r2SCAN+rVV10 gives BaIr2B2 [No. 139] an E_form of -0.58 eV atom⁻¹.
r2SCAN+rVV10 gives Li4Sr3Ge2Sb2 [Immm] an E_form of -0.83 eV atom⁻¹.
r2SCAN predicts that RbFeAs [No. 129] has an E_form of -0.34 eV atom⁻¹.
r2SCAN predicts that Sc6ZnAlN2 [Fm-3m] has an E_form of -1.16 eV atom⁻¹.